Computed values

compound & symmetry & functional & unit cell volume (20 atoms) [Å³] & volume per atom [Å³] \\
\hline
ZnSiO$_3$ & No. 12 & PBE+D3(BJ) & 212.2 & 10.61 \\